DFT results

compound & symmetry & system & functional & result \\
\hline
Pd5ScAs & P4/mmm & - & HSE & min. optical phonon freq. at Γ (imag. as negative) 94.44 cm⁻¹ \\
GaAlRu2 & P4/mmm & - & HSE & min. optical phonon freq. at Γ (imag. as negative) 100.5 cm⁻¹ \\
K4PdP2S8 & P-1 & - & r²SCAN & min. optical phonon freq. at Γ (imag. as negative) 41.67 cm⁻¹ \\
Al5C3N & P63mc & (0001) biaxial strain, ε = +2% & GGA-PBEsol & min. optical phonon freq. at Γ (imag. as negative) 80.69 cm⁻¹; orientationally averaged electronic relative permittivity εr,∞ 7.427; directionally averaged long-wavelength refractive index 2.725 \\